Computed values

C₁₂H₂₀Cl₈N₂Ni₃O₂ in P1̄ | r2SCAN+rVV10 | mean N Bader volume 13.5 Å³ | mean H Bader volume 5.0 Å³ | mean Ni Bader volume 9.9 Å³ | mean C Bader volume 10.5 Å³ | mean O Bader volume 15.7 Å³ | mean Cl Bader volume 28.0 Å³
MoPd2Au in R-3m | r2SCAN | mean Mo Bader volume 14.2 Å³ | mean Pd Bader volume 15.5 Å³ | mean Au Bader volume 17.3 Å³